DFT results

We ran r2SCAN+D3(BJ) on Ba$_2$Ga$_2$O$_5$ (No. 12) and found that its volume of the unit cell (Z = 2) is 267.3 Å³.
We ran DFT (r2SCAN) on LaPdGe3 (I4mm) and found that its volume of the unit cell (Z = 2) is 203.0 Å³ and its volume per atom is 20.30 Å³.